Computed values

Within Boltzmann equation in PET-MAD, on a structure that the potential relaxed and DFT didn't, with In's mass set to 96, MgIn2O4 (No. 227) (temperature: 300, mass of: In, mass: 96.0) is found to have an average κ_L at 300 K (MLIP, BTE, one element's mass modified) of 25.26 W/(m K), a lattice thermal conductivity along the most conductive direction at 300 K from the Boltzmann transport equation (machine-learned potential, atomic mass of one element changed) of 25.26 W/(m K), a phonon thermal conductivity κ_ph in the lowest-κ direction at 300 K, from the Boltzmann equation with an ML potential and a modified mass for one element of 25.26 W/(m K), a MLIP-BTE phonon thermal conductivity anisotropy factor (highest/lowest direction) at 300 K with one element's atomic mass modified of 1.00, an isotopically pure κ_lat at 300 K (orientational average, phonon BTE, machine-learned force field, mass substitution on one element) of 25.37 W/(m K) and a MLIP-BTE average phonon linewidth normalized by frequency at 300 K with mass substitution on one element of 1.15 %.
Within Boltzmann equation in PET-MAD, on a structure that the potential relaxed and DFT didn't, with Mg's mass set to 65.4, MgGeN2 (P-4m2) (temperature: 300, mass of: Mg, mass: 65.4) is found to have an average κ_L at 300 K (MLIP, BTE, one element's mass modified) of 92.22 W/(m K), a lattice thermal conductivity along the most conductive direction at 300 K from the Boltzmann transport equation (machine-learned potential, atomic mass of one element changed) of 97.66 W/(m K), a phonon thermal conductivity κ_ph in the lowest-κ direction at 300 K, from the Boltzmann equation with an ML potential and a modified mass for one element of 81.35 W/(m K), a MLIP-BTE phonon thermal conductivity anisotropy factor (highest/lowest direction) at 300 K with one element's atomic mass modified of 1.20, an isotopically pure κ_lat at 300 K (orientational average, phonon BTE, machine-learned force field, mass substitution on one element) of 128.29 W/(m K) and a MLIP-BTE average phonon linewidth normalized by frequency at 300 K with mass substitution on one element of 0.30 %.